First-principles data

## Sc-Ti-In compound ScTiIn in No. 63
r²SCAN results
11 component of the elastic stiffness tensor in Voigt notation: 110 GPa
12 component of the elastic stiffness tensor in Voigt notation: 54.9 GPa
13 component of the elastic stiffness tensor in Voigt notation: 69.2 GPa
22 component of the elastic stiffness tensor in Voigt notation: 141 GPa
23 component of the elastic stiffness tensor in Voigt notation: 39.3 GPa
33 component of the elastic stiffness tensor in Voigt notation: 152 GPa

## Y-Rh compound Y$_{5}$Rh$_{4}$ in No. 62, (010) facet
r²SCAN results
non-dissociative N$_{2}$ adsorption energy with the r2SCAN functional: -0.70 eV

## W(110) on KCl(001) (rock salt structure)
r²SCAN+rVV10 with HSE06 band edges results
n-type barrier height: 2.43 eV

## INZr in No. 166
r²SCAN shifted to the HSE06 gap + spin-orbit coupling results
RI at 589 nm (polarization ⊥ c): 2.81
refractive index along the c axis at 589 nm: 2.79

## UNiC$_{2}$ (uranium nickel carbide) in No. 129
r²SCAN results
R at λ = 450 nm: 48 %
R at λ = 550 nm: 49 %
R at λ = 633 nm: 53 %
R at λ = 650 nm: 54 %

## LuInO$_{3}$ (lutetium indium oxide) in No. 74
GGA-PBEsol results
remark: without LO-TO splitting
highest Γ-point phonon frequency: 634 cm-1

## Rb$_{3}$PbF$_{7}$ (rubidium lead fluoride) in No. 8
r²SCAN results
volume per atom: 19.8 Å3/atom

## PbSnTe$_{2}$ (lead tin telluride) in No. 160, (10$\bar{1}$4) facet, outermost layer Te, subsurface Sn, from the bulk band edges
HSE results
surface ionization potential: 5.01 eV